Simulation summary

PbSn2Cs3Br9 [P-3m1] | GGA-PBE | cell volume V 625.6 Å³ | number of formula units Z 1
ZnLi2SiS4 [I-4] | r²SCAN | cell volume V (Z = 2) 309.7 Å³
NbRhCo4 [F-43m] | HSE (remark: doubtful) | cell volume V (24 atoms) 308.7 Å³
MoCr5Sc4O24 [Cmm2] | r²SCAN+rVV10 | cell volume V (Z = 2) 911.9 Å³
InV4SiC2 [P-6m2] | HSE03 | cell volume V (Z = 1) 96.32 Å³
InSbSe3 [P3m1] | r²SCAN+D3(BJ) | cell volume V (5 atoms) 132.2 Å³ | volume per atom 26.45 Å³
Sc2PN [P4/mmm] | optB88-vdW | cell volume V 60.93 Å³ | number of formula units Z 1
D019 SnNi3 | HSE | cell volume V (Z = 2) 99.79 Å³
ScZrGe2As2 [P4mm] | OFR2 | cell volume V (6 atoms) 112.6 Å³
Fe2BiTiO6 [R3] | GGA-PBEsol (remark: not the ground state) | cell volume V (hexagonal axes, 30 atoms) 344.0 Å³
AuSc7B24O48 [C2] | r²SCAN | cell volume V (Z = 2) 1798 Å³
In6PNAs4 [Pmm2] | PET-OMat-S (machine-learned potential) | cell volume V 316.8 Å³ | number of atoms in the cell 12 | volume per atom 26.40 Å³
BaGd2S3 [C2/m] | r²SCAN | cell volume V 297.9 Å³ | number of formula units Z 2
Pd6TiZr [P63/mmc] | SevenNet-l3i5 (machine-learned potential) | cell volume V 253.6 Å³ | number of formula units Z 2
TlNaCs2H6 [Fm-3m] | PBE0 | cell volume V (Z = 4) 710.8 Å³
Al5GaMn4 [C2/m] | r²SCAN | cell volume V 302.6 Å³ | number of atoms in the cell 20
IrRuLa4 [Cmmm] | GGA-PBEsol | cell volume V 379.2 Å³ | number of formula units Z 2
VRh2Ga [P4/mmm] | GGA-PBEsol | cell volume V 53.22 Å³ | number of formula units Z 1 | volume per atom 13.30 Å³
AlInScN3 [P3m1] | PET-MAD-S 1.6 (machine-learned potential) | cell volume V (6 atoms) 64.16 Å³
Fe4SrO7 [P-31c] | r²SCANh | cell volume V 305.3 Å³ | number of formula units Z 2
TiOF [P4/mmm] | r²SCAN+rVV10 | cell volume V (3 atoms) 31.86 Å³ | volume per atom 10.62 Å³
GeSi7 [R3m] | PET-OMAD-S (machine-learned potential) | cell volume V (hexagonal axes, 24 atoms) 487.6 Å³ | volume per atom 20.32 Å³
CsIrS2 [P63/mmc] | r²SCAN | cell volume V 178.8 Å³ | number of formula units Z 2 | volume per atom 22.36 Å³
Mn3Cd2ZnTe6 [P312] | GGA-PBE (remark: not the ground state) | cell volume V 313.1 Å³ | number of formula units Z 1